Simulation summary

According to HSE06 + spin-orbit coupling, positive charge carriers (holes) in Ag2CdGeS4 in Pmn21, orthorhombic has a S (600 K, doping 1e+18 cm⁻³) of 637 μV/K, a S (600 K, doping 1e+19 cm⁻³) of 440 μV/K, a S (600 K, doping 1e+20 cm⁻³) of 254 μV/K and a S (600 K, doping 1e+21 cm⁻³) of 113 μV/K.